First-principles data

According to r2SCAN+rVV10 with HSE06 band edges, a Se interstitial in rock-salt calcium selenide (Fm-3m, #225) has a zero-phonon line for electron capture in charge state +1 of 2.65 eV, a reorganisation energy λ for electron capture by a centre of charge +1 of 0.37 eV, an average phonon energy for electron capture in charge state +1 of 28 meV, a lower limit on the Huang–Rhys factor for electron capture by a center of charge +1 of 13.3, a classical energy barrier to non-radiative electron capture by the defect in charge state +1 of 3.54 eV and a PL peak position for radiative electron capture by the +1 charge state of 2.29 eV. At the r2SCAN level, Ca3Mg2Sn4 (C2/m) shows a mean Bader atomic volume of calcium of 16.2 Å^3, a mean Bader atomic volume of magnesium of 8.2 Å^3 and a mean Bader atomic volume of tin of 47.1 Å^3. At the r2SCAN+SOC level, Sc2IrO6 (P4_2/mnm, #136) shows a magnetocrystalline anisotropy constant of -7.36 MJ/m³ and a MAE of -4.8 meV per magnetic atom. According to r2SCAN+U, barium cuprate (BaCuO2) (Cmcm, #63) has a calculated VBM–CBM gap of 1.60 eV. At the r2SCAN level, KGa(SO4)2 (C2/m) shows an energy separation between the two highest valence bands of 0.12 eV. According to r2SCAN, Na3B7O12 (P-1, #2) has a B/G of 1.44, a longitudinal acoustic velocity of 5.69 km/s, a transverse wave speed cT of 3.42 km/s, an average sound speed v_avg of 3.78 km/s, a ΘD of 512 K and a lower limit of lattice thermal conductivity of 1.4 W/m·K. At the r2SCAN+rVV10 with HSE06 band edges level, cubic BaS(100) on tetragonal AlInP2(001) [zincblende (100)] shows a valence band offset Ev(BaS) − Ev(AlInP2) of -0.960 eV and a conduction band offset Ec(BaS) − Ec(AlInP2) of -0.0814 eV. According to r2SCAN, PtS (P42/mmc) has a CBM effective mass of 1.06 m_0. At the PBEsol level, Mg3GaSn4 (Pmmm, #47) (+1% biaxial strain in (001), no Poisson relaxation) shows a density of states within about 0.2 eV of the Fermi energy of 0.445 states/eV per atom, a strain energy per atom of 1.265 meV atom⁻¹ and a mean in-plane normal stress in the tension-positive convention of 1.081 GPa. At the AFQMC on cohesion (against r2SCAN) level, NbSbO5 (C2/c, #15) shows an auxiliary-field quantum Monte Carlo correction to the cohesive energy of 0.00 eV/atom. At the HSE06 level, Li3Ra2TaN4 (C2/c, #15) shows a calculated minimum direct band gap of 3.16 eV, a calculated band gap including spin-orbit coupling of 3.11 eV and a calculated direct band gap with SOC of 3.11 eV. According to r2SCAN+rVV10, LuTa6Cl18 (R-3, #148) has an electric field gradient Vzz at Lu of -1.79 ×10²¹ V/m², an EFG asymmetry (Lu) of 0.00, a magnitude of e²qQ/h at the Lu site of 151 MHz, a position of the highest-frequency peak in the lutetium NQR spectrum of 32.5 MHz, an electric field gradient Vzz at Ta of -15.3 ×10²¹ V/m² and an EFG asymmetry (Ta) of 0.01. At the r2SCAN+rVV10 level, Ba3Sb2F (Cmcm, #63) shows a calculated density of 5.43 g cm⁻³. According to r2SCAN, Cs2HAsO4·2H2O (P2_1/c, #14) has a B/G of 2.88, a longitudinal acoustic velocity of 3.24 km/s, a transverse wave speed cT of 1.58 km/s, an average sound speed v_avg of 1.78 km/s, a ΘD of 217 K and a lower limit of lattice thermal conductivity of 0.60 W/m·K. At the r2SCAN+rVV10 level, CsInSnBr4 (I4mm) shows a CBM effective mass of 0.28 m_0. At the r2SCAN level, Ir4CuAl5 (P4/mmm) shows a Fermi-level density of states g(EF) in the presence of SOC of 0.19 per eV per atom and a cohesive energy per atom with spin-orbit coupling (SOC) of 5.60 eV/atom. According to r2SCAN, the (100) surface of Ba8SnO6 (I4/mmm) (remark: on (100), C next to Ba, H to Ba and O) has a CH4 dissociation barrier starting from the gas-phase molecule at the r2SCAN level of 0.40 eV, a DFT-r2SCAN reaction barrier for CH4 dissociation from the adsorbed molecular precursor of 0.57 eV and a r2SCAN saddle-point energy for CH4 dissociation of 0.40 eV. At the r2SCAN level, Y3Sc (P-6m2) shows a plasma energy of 2.62 eV, a Fermi velocity vF (rms) of 3.30 ×10⁵ m/s, an interconnect figure of merit ρλ of 24.8 ×10⁻¹⁶ Ω m², a smallest intraband plasma frequency of 2.54 eV, a plasma frequency along the direction where it is highest of 2.66 eV and a ρλ product along the best axis of 24.2 ×10⁻¹⁶ Ω m². At the r2SCAN level, Na2Ni2NpSe4 (P-1, #2) shows a splitting between the top valence band and the next same-spin band of 0.00 eV. According to r2SCAN+rVV10, Rb2SrF4 (Pbam, #55) has a volume of 20.6 A^3/atom. At the r2SCAN level, HfRhIrGa (I-4m2, #119) shows a K0 of 221 GPa. According to r2SCAN, interstitial Li in RbFe2P2 (I4/mmm) has a relaxation volume of one Li interstitial of 10.5 Å^3 and a Li-induced change in net cell magnetic moment (one atom added) of 0.00 μB. According to r2SCAN, Sc2CrB6 (Pbam, #55) has a plasma energy of 1.80 eV, a Fermi velocity vF (rms) of 2.47 ×10⁵ m/s, an interconnect figure of merit ρλ of 40.5 ×10⁻¹⁶ Ω m², a smallest intraband plasma frequency of 0.98 eV, a plasma frequency along the direction where it is highest of 2.72 eV and a ρλ product along the best axis of 18.6 ×10⁻¹⁶ Ω m². According to r2SCAN, K6InTe4Cl (P6_3mc, #186) (remark: signs depend on the cell's orientation) has a d33 coefficient for second-harmonic generation of 13.5 pm/V and a d31 coefficient for second-harmonic generation of -1.25 pm/V.